Simulation summary

crystal; symmetry; theory; remark; result
monoclinic Zr₃Nb₂Ge₃; C2/m, #12; the RPA on formation and cohesion (on r²SCAN's orbitals); from hcp Zr; formation energy by the RPA -0.73 eV per atom
monoclinic Ni₃GaAl; C2/m, #12; the RPA on formation and cohesion (on r²SCAN's orbitals); -; "formation energy by the RPA -0.46 eV per atom; cohesive energy by the RPA 4.20 eV per atom"